spinel cobalt ferrite in Fd-3m, #227, at T = 300 K
functional: r2SCAN+U
frequency below which phonons contribute 50% of κL in 100 nm grains: 99 cm-1
frequency below which phonons contribute 90% of κL in 100 nm grains: 249 cm-1

AgCd₂AlTe₄ in I-42m, #121
functional: full matrix elements in PBEsol, on HSE06's bands
full-matrix-element electron mobility: 1000 cm2/V·s

tantalum nitride in I4₁md, #109, at T = 600 K
functional: r2SCAN meta-GGA
κL ∥ a (within one 100 nm grain): 68 W/(m·K)
lattice thermal conductivity κL of an individual 100 nm crystallite along the b axis: 68 W/(m·K)
single-grain lattice thermal conductivity κl (c axis, 100 nm grain): 36 W/(m·K)

ScMg₂Zn in Cmcm, #63
functional: r2SCAN meta-GGA
main component Vzz of the EFG tensor at Sc: -1.21 ×10²¹ V/m²
quadrupole asymmetry parameter for scandium: 0.51
absolute value of eQV_zz/h at the scandium nucleus: 6.46 MHz
highest-frequency Sc NQR line: 1.35 MHz
main component Vzz of the EFG tensor at Mg: 0.80 ×10²¹ V/m²
quadrupole asymmetry parameter for magnesium: 0.74

SmRhIn in P-62m, #189
functional: r2SCAN meta-GGA
C11: 141 GPa
C12: 84.9 GPa
C13: 86.0 GPa
C33: 130 GPa
C44: 45.7 GPa

Ba₃Fe₂TeO₉ in P6₃mc, #186
functional: r2SCAN+U
B/G: 2.10
compressional wave velocity: 5.59 km/s
transverse acoustic velocity: 3.02 km/s
average sound velocity: 3.37 km/s
Debye characteristic temperature: 419 K
minimum lattice thermal conductivity: 1.1 W/(m·K)

CaAg2Al2 in I4/mmm
functional: r2SCAN meta-GGA
average Bader charge of Ca: 1.43 e
average Bader charge of Ag: -1.78 e
average Bader charge of Al: 1.06 e

CsPbAs in R3m, #160
functional: HSE06 hybrid DFT
computed energy gap: 0.75 eV

BaCaLa2Se4 in P2/m
functional: r2SCAN+rVV10
interband part of Im ε(ω) at a photon energy of 3 eV: 0.59
interband part of Im ε(ω) at a photon energy of 5 eV: 7.0

scandium(III) sulfide in R-3c, #167, +1.6% (11-20) biaxial strain
functional: DFT (PBEsol)
lowest optical-branch frequency at the BZ center (negative for an imaginary mode): 108.8 cm-1
orientationally averaged electronic relative permittivity εr,∞: 8.767
directionally averaged long-wavelength refractive index: 2.961

BaCu3Al2 in Cmcm
functional: r2SCAN meta-GGA
ε1 at 633 nm: -1.5
Im(ε) at 633 nm: 19

BeZnGaAlSbAsTe₂ in R3m, #160, point defect Hᵢ
functional: r2SCAN+rVV10, against HSE06's band edges
donor depth below Ec: 1.34 eV
defect acceptor level above the valence band edge: 0.08 eV
energy separation between the deepest defect level and the nearest band edge: 0.08 eV
H⁺ interstitial formation energy at the valence band edge: 1.65 eV

Sr2NiCu in R3m
functional: SCAN+rVV10
formation energy: -0.04 eV per atom

In₄S₃ in C2/m, #12, temperature: 600, bands: hse06, carriers: holes, doping: 19
functional: AMSET without the carriers' screening of phonons (r2SCAN's bands fitted to HSE06's, with spin-orbit coupling)
p-type Seebeck coefficient S (10¹⁹ cm⁻³, 600 K, AMSET): 440 uV/K
AMSET-calculated p-type power factor maximized over carrier concentration at 600 K: 7.5 μW/(cm K²)
(S²σ)_max for hole doping along the highest-PF axis (AMSET, T = 600 K): 17.4 μW/(cm K²)
p-type power factor anisotropy at 600 K (AMSET, best-axis peak over worst-axis value at the same doping): 20.3
maximum p-type thermoelectric figure of merit at 600 K (assumed κL): 0.37

Na₂Ag₂NiCl₆ in C2/m, #12
functional: r2SCAN+U+rVV10
hole eff. mass (7° from ab-plane normal): 2.1 mₑ
hole effective mass along [010]: 3.8 mₑ
hole effective mass mh* at 7° from [100]: 9.7 mₑ

Ca2SbN3 in C2/c
functional: HSEsol
lowest optical-branch frequency at the BZ center (negative for an imaginary mode): 130.4 cm-1